{"compound": "Fe4Ni3", "space_group": "P-1", "method": "r2SCAN meta-GGA", "E above hull [meV atom⁻¹]": 29, "crystal binding energy relative to isolated atoms [eV atom⁻¹]": 4.72, "DOS at the Fermi level [per eV per atom]": 0.69, "unrenormalised electronic heat capacity coefficient [mJ/(mol K²)]": 11.34, "theoretical density [g cm⁻³]": 8.39}